DFT results

r2SCAN+rVV10 gives BaSrSc2Zn6 [R3m] a volume of 24.0 Å³/atom.
r2SCAN+SOC gives ScYCa4Te6 [C2/m] a volume of 30.3 Å³/atom.
r2SCAN predicts that Pd4La2CaGe3 [P-4m2] has a volume of 20.8 Å³/atom.
r2SCAN+rVV10 gives PbSn2As2 [R-3m] a volume of 26.3 Å³/atom.
HISS predicts that FeCu2SiS4 [I-42m] (remark: not the ground state) has a volume of 18.3 Å³/atom.
r2SCAN predicts that In4RhCo3 [Im-3m] has a volume of 15.9 Å³/atom.
HSE06 gives Cu3Pt5 [Cmmm] a volume of 14.0 Å³/atom.
r2SCAN predicts that Mg3LaCa2 [P4/mmm] has a volume of 31.5 Å³/atom.